Computed values

yavapaiite-type BaMo(PO4)2 / HSE06 / net magnetic moment: 0.0 μB/atom
MnScInF6 (P312, No. 149) / r2SCAN+U / net magnetic moment: 0.6 μB/atom
ZrCo2Ni (P4/mmm, No. 123) / r2SCAN / net magnetic moment: 0.4 μB/atom
C10H16Br2N2Ni (P-1, No. 2) / r2SCAN+rVV10 / net magnetic moment: 0.0 μB/atom
Mn4NiC2As (P-6m2, No. 187) / r2SCAN / net magnetic moment: 1.4 μB/atom
BaMgSbF (P4/nmm) / r2SCAN / net magnetic moment: 0.0 μB/atom
FrAm(PO4)2 (C2/m, No. 12) / r2SCAN / net magnetic moment: 0.3 μB/atom
Ti4Zn2N (Fd-3m, No. 227) / r2SCAN / net magnetic moment: 0.0 μB/atom